Calculated properties

compound  space group  theory  remark  cross-section at the first peak of the O K edge by the Bethe-Salpeter equation [Mb]
triclinic ZnHPO₄·H₂O  P1  the Bethe-Salpeter equation for an X-ray absorption spectrum (on r2SCAN's bands)  at one of O's 5 sites  2.80